First-principles data

## fcc copper
r2SCAN meta-GGA results
unit-cell volume (4 atoms): 45.76 Å³
volume per atom: 11.44 Å³

## rock-salt CrN (space group Fm-3m)
r2SCAN meta-GGA results
unit-cell volume (Z = 4): 71.04 Å³

## BaPd2In (space group Pmmn, orthorhombic)
r2SCAN meta-GGA results
volume of the conventional unit cell (Z = 2): 207.3 Å³

## CdHgZnTe3 (space group P1, triclinic)
PET-MAD-S 1.6 (machine-learned potential) results
volume of the conventional unit cell (12 atoms): 394.3 Å³

## Mn7(PO4)6 (space group P-1)
r²SCAN+U results
unit cell volume (Z = 1): 429.2 Å³
volume per atom: 11.60 Å³

## La2YCd (space group P4/mmm)
r2SCAN meta-GGA results
remark: doubtful: two programs disagree under PBEsol
unit cell volume (Z = 1): 125.5 Å³
volume per atom: 31.38 Å³

## defect chalcopyrite HgIn2Te4
r²SCAN+rVV10 results
conventional cell volume (Z = 2): 492.0 Å³

## K2CdSi (space group Cmcm, orthorhombic)
DFT (PBEsol) results
unit cell volume (Z = 4): 514.5 Å³
volume per atom: 32.16 Å³

## TiWMoCo (space group Imm2, orthorhombic)
DFT (PBEsol) results
unit cell volume (Z = 2): 114.1 Å³

## CsRbCl6 (space group P2/m)
r²SCAN+rVV10 results
unit-cell volume: 234.0 Å³
number of atoms in the cell: 8
volume per atom: 29.25 Å³

## Nb4AuSiC2 (space group P-6m2, hexagonal)
DFT (PBEsol) results
cell volume (Z = 1): 113.4 Å³

## HfCo2BSi (space group I4mm, tetragonal)
PET-OMat-S (machine-learned potential) results
cell volume: 117.0 Å³
number of formula units Z: 2

## NiGe3Se2Te2 (space group Cm, monoclinic)
HISS results
remark: doubtful: it relaxed to a cell whose proportions differ from the given one's by over 8%
unit cell volume: 400.2 Å³
number of formula units Z: 2

## AuIn (space group Pm-3m, cubic)
DFT (PBEsol) results
unit cell volume (2 atoms): 40.10 Å³
volume per atom: 20.05 Å³

## ZrMnSb (space group P4/nmm, tetragonal)
r2SCAN meta-GGA results
unit cell volume (6 atoms): 120.1 Å³

## Mg4CdHgSe6 (space group P1, triclinic)
HSE06 hybrid DFT results
cell volume (12 atoms): 326.4 Å³
volume per atom: 27.20 Å³

## RbScHBP2O9 (space group P-1)
r2SCAN meta-GGA results
cell volume (Z = 2): 371.7 Å³

## Sc4SiPS2 (space group Fmmm, orthorhombic)
PET-OMat-S (machine-learned potential) results
volume of the unit cell (Z = 4): 597.8 Å³

## Mg8HfPd40Sb7 (space group I4/mmm, tetragonal)
r2SCAN meta-GGA results
unit-cell volume (112 atoms): 1889 Å³

## Ti2Mg (space group P63/mmc)
DFT (PBEsol) results
conventional cell volume (6 atoms): 106.9 Å³
volume per atom: 17.82 Å³

## 1T-palladium diselenide (space group P-3m1, trigonal)
DFT (PBEsol) results
conventional cell volume (3 atoms): 57.54 Å³
volume per atom: 19.18 Å³

## Hf5ZrN6 (space group C2/m, monoclinic)
DFT (PBEsol) results
unit cell volume: 274.6 Å³
number of atoms in the cell: 24

## In2Al2NP3 (space group Cm, monoclinic)
DFT (PBEsol) results
volume of the conventional unit cell (Z = 2): 324.8 Å³

## V3B4P (space group P-6m2, hexagonal)
DFT (PBE) results
volume of the unit cell (8 atoms): 72.96 Å³
volume per atom: 9.120 Å³